DFT results

YAuOSe (space group P21) by r2SCAN → mean atoms-in-molecules (AIM) basin volume for Y 13.7 Å3, mean atoms-in-molecules (AIM) basin volume for Au 32.0 Å3, mean atoms-in-molecules (AIM) basin volume for O 14.4 Å3, mean atoms-in-molecules (AIM) basin volume for Se 29.1 Å3
Cs$_{3}$H$_{2}$F(100) surface (space group I4/mmm, No. 139), 4.3 Å thick film by PBEsol → surface ionization potential (IP) 3.0 eV